DFT results

pyrite-type palladium diselenide, P = 8 GPa by SG4 => lowest optical phonon at the zone centre (negative if imaginary) 47.98 cm⁻¹
KLuMnS3 [Cmcm] by r²SCAN => volume 24.3 Å³/atom